Simulation summary

According to r2SCAN, orthorhombic Pb4SeBr6 (space group Imm2, orthorhombic) has a conventional cell volume (22 atoms) of 697.8 Å³ and a volume per atom of 31.72 Å³.
According to PBEsol, TaAu2 (space group Immm) has a conventional cell volume of 100.7 Å³, a number of formula units Z of 2 and a volume per atom of 16.79 Å³.
At the PET-MAD-S 1.6 (machine-learned potential) level, tetragonal Ge2SiC (space group P-4m2, tetragonal) shows a conventional cell volume of 65.37 Å³ and a number of formula units Z of 1.
At the PBE+D3(BJ) level, Ga2SeS (space group P-6m2) shows a conventional cell volume of 185.4 Å³, a number of formula units Z of 2 and a volume per atom of 23.18 Å³.
According to r2SCAN, trigonal Ti7Ga2 (space group P-3m1, trigonal) has a conventional cell volume (Z = 1) of 148.5 Å³.
According to B3LYP, post-perovskite CaSnO3 has a conventional cell volume of 250.4 Å³ and a number of formula units Z of 4.
According to r2SCAN+rVV10, Rb2LiPbI5 (space group Cmc21) has a conventional cell volume of 1463 Å³ and a number of formula units Z of 4.
At the PBE level, orthorhombic AgInSeS (space group I2_12_12_1, orthorhombic) shows a conventional cell volume of 430.3 Å³, a number of atoms in the cell of 16 and a volume per atom of 26.89 Å³.